Calculated properties

Formula  Space group  System  Theory  Remark  Result
GaNaCs₂H₆  Fm3̄m  -  DFT-LDA  -  volume 14.4 Å³/atom
spinel zinc rhodate  -  antisite Zn on the Rh sublattice (Zn_Rh), growth conditions giving the lowest defect formation energy  r2SCAN with HSE06 band edges  further charges may be stable  formation energy with Fermi level at valence band top (charge -1) 1.30 eV
Au₄W  R3̄m  -  r2SCAN-L  -  volume 17.5 Å³/atom
TiPoO₄  I4₁/a  -  r2SCANh  -  formation energy -2.17 eV/atom
Th2Zn17-type Sm2Fe15Al2  R-3m  -  r2SCAN meta-GGA  -  volume 14.2 Å³/atom
RuScSrO₆  P312  -  r2SCAN meta-GGA  -  field gradient Vzz (Sr) -3.60 ×10²¹ V/m²; field gradient's asymmetry (Sr) 0.00; quadrupole coupling size (Sr) 26.5 MHz; highest NQR line (Sr) 4.42 MHz; field gradient Vzz (Sc) 1.07 ×10²¹ V/m²; field gradient's asymmetry (Sc) 0.00
Ag₃CuRbFr₃  Fmmm  -  GGA-PBEsol  -  bulk modulus 10 GPa
RaRbF₆  Pm3̄  -1% [001] uniaxial strain  r2SCAN meta-GGA  -  lowest optical phonon at the zone centre (negative if imaginary) 70.85 cm⁻¹
AgGeSeS₂  C2/m  (001)-plane biaxial strain: -1.5%  DFT-LDA  -  density of states within about 0.2 eV of the Fermi level 0.557 states/eV per atom
Pb₂RbP₅O₁₅  Pc  -  r2SCAN meta-GGA  -  field gradient Vzz (Rb) 3.18 ×10²¹ V/m²; field gradient's asymmetry (Rb) 0.53; quadrupole coupling size (Rb) 10.3 MHz; highest NQR line (Rb) 5.36 MHz
Ru₃Ti₂As₂  R3m  substitutional Te impurity at the As site (Te_As), 3a (0, 0, 0.74), allowed μ_i giving the lowest defect ΔH_f  r2SCAN with HSE06 band edges  further charges may be stable  formation energy with Fermi level at valence band top (charge +1) 0.46 eV; formation energy with Fermi level at valence band top (charge 0) 1.34 eV
Ba8Ni6N7  C2/c  -  r2SCAN shifted to the HSE06 gap  -  refractive index at 589 nm (nearly perpendicular to the ab plane) 1.12; refractive index at 589 nm (along b) 2.62; refractive index at 589 nm (at 6° from a) 2.68
ordered Ba₀.₅Sr₀.₅Ga₂  P6/mmm  -  r2SCAN meta-GGA  -  resistivity times mean free path along worst axis 65.7 ×10⁻¹⁶ Ω m²
Al₆Cr₆Mn  Immm  fixed MnCr₆Ga₆ cell  SCAN  -  density of states within about 0.4 eV of the Fermi level 0.642 states/eV per atom; largest spin moment on one atom 3.823 μB
Ga₂Cu₃CaSb₂O₁₂  Pn3̄  -  r2SCAN and HSE06  -  strongest infrared line 505 cm-1; strongest infrared line's intensity 5012 km/mol; total infrared intensity 13729 km/mol; highest polar longitudinal frequency 742 cm-1
TiYO₃  Cc  -  r2SCAN+U and HSE06  signs depend on the cell's orientation  piezoelectric stress coefficient (e31) 0.00 C/m²; piezoelectric stress coefficient (e32) 0.13 C/m²; piezoelectric stress coefficient (e33) 0.00 C/m²; piezoelectric stress coefficient (e35) -0.05 C/m²
cobalt arsenic sulfide  Pmn2₁  substitutional F impurity at the S site (F_S), growth conditions giving the lowest defect formation energy  r2SCAN with HSE06 band edges  further charges may be stable  formation energy with Fermi level in mid gap 2.04 eV
ordered Hf₀.₈₇₅Zr₀.₁₂₅O₂  P1̄  (001) slab, 2 O termination above HfZr, from the bulk band edges  HSE06 hybrid DFT  -  surface electron affinity 1.99 eV
NiMgO₂  R3̄m  temperature: 300  r2SCAN+U  -  share of the heat-carrying phonons' scattering that is by four-phonon collisions at 300 K by the Boltzmann equation in r2SCAN+U 6.0 %; free path beyond which half of the heat is carried at 300 K by the Boltzmann equation in r2SCAN+U 47.0 nm; rise in the lattice thermal conductivity in r2SCAN+U at 300 K with one isotope of each element 6.1 %
Eu₂CoS₂O₁₄Te₂  P1̄  -  r2SCAN meta-GGA  -  states at Fermi level with spin-orbit coupling 0.52 per eV per atom
NiYSi  P6₃/mmc  -  GGA-PBEsol  without LO-TO splitting  highest zone-center phonon 372 cm-1
MnZnBi₂O₆  P4mm  -  r2SCAN+U  -  Neel temperature 9.9 K; mean field temperature 12 K; Curie Weiss temperature 4.8 K; magnon bandwidth 3.1 meV; fastest magnon speed 0.71 km/s
Mg₆SO₃Se₂  P1  P = 6 GPa  SCAN+rVV10  -  volume 14.6 Å³/atom
TiCoB  Cmcm  -  r2SCAN, at 300 K with vibrations  -  volume at 300 K with vibrations by r2SCAN 10.73 Å³ per atom